DFT results

Calculations on the Zr_Hf-V_Hf associate in ferroelectric orthorhombic hafnium(IV) oxide with DFT-r2SCAN (remark: the host may rearrange around Zr_Hf–v_Hf(-1); Zr_Hf–v_Hf can rearrange into a lower defect; the host may rearrange around v_Hf(-1); v_Hf can rearrange into a lower defect) yield a binding energy (positive if they attract) (Zr_Hf(0) + v_Hf(-1) → Zr_Hf–v_Hf(-1)) of 0.04 eV.